## GeO2(0001) (quartz type)/Au(111) interface
r2SCAN+rVV10 results
remark: this method failed a lab check: a work of adhesion's change between two substrates
ideal work of separation: 0.42 J/m^2
work of adhesion (limited to the metal's work of cohesion): 0.42 J/m^2
contact angle θ: 131 deg

## PrH2(110) (Fm-3m)/AlGaN2(100) (Pmc21) [wurtzite (11-20)] junction, lattice match 2
r2SCAN+rVV10 results
remark: this method failed a lab check: work of separation
ideal work of separation: 1.68 J/m^2

## ZrTe(10-11) (P-6m2)/Ti(0001) (P63/mmc) junction, lattice match 2
r2SCAN+rVV10 results
ideal work of separation: 3.36 J/m^2
smallest cross-interface atomic separation: 2.67 angstrom
contact potential difference Φ(ZrTe) − Φ(Ti): -1.55 eV

## BiCuS2(100) (Pnma)/LaOF(101) (P4/nmm) junction
r2SCAN+rVV10 results
ideal work of separation: 0.749 J/m^2
smallest cross-interface atomic separation: 2.15 angstrom
interface dipole: 0.733 eV

## MgAl2O4(111) (Fd-3m)/WSe2(0001) (P63/mmc) junction
r2SCAN+rVV10 results
ideal work of separation: 0.742 J/m^2
smallest cross-interface atomic separation: 2.41 angstrom
interface dipole: -0.305 eV

## Ga2O3(01-12) (R-3c)/ZnO(10-10) (P63mc) junction
r2SCAN+rVV10 results
ideal work of separation: 1.35 J/m^2
smallest cross-interface atomic separation: 1.94 angstrom
interface dipole: -0.113 eV

## Sb(0001) (R-3m)/BiGaO3(001) (Pcca) junction
r2SCAN+rVV10 results
remark: this method failed a lab check: work of separation
ideal work of separation: 0.373 J/m^2

## Mo(110) on Pt2Si(101) (ThH2 structure)
r2SCAN+rVV10 results
remark: this method failed its lab check
ideal work of separation: 3.81 J/m^2
work of adhesion (limited to the metal's work of cohesion): 3.81 J/m^2
contact angle θ: 83 deg

## InSe(0001) (P63/mmc)/Zn3P2(101) (P42/nmc) junction
r2SCAN+rVV10 results
ideal work of separation: 0.399 J/m^2
smallest cross-interface atomic separation: 2.62 angstrom
interface dipole: -0.419 eV

## AgBr(111) (Fm-3m)/Pd3P2S8(0001) (P-3m1) junction
r2SCAN+rVV10 results
ideal work of separation: 0.53 J/m^2
smallest cross-interface atomic separation: 2.62 angstrom
interface dipole: 0.38 eV

## Fm-3m CaO(100) on Pnma NaMgF3(010), fit 2
r2SCAN+rVV10 results
ideal work of separation: 0.690 J/m^2
smallest cross-interface atomic separation: 2.23 angstrom
interface dipole: -1.31 eV

## ZrB2(0001) (P6/mmm)/SrZn2P2(0001) (P-3m1) junction
r2SCAN+rVV10 results
remark: this method failed a lab check: work of separation
ideal work of separation: 2.62 J/m^2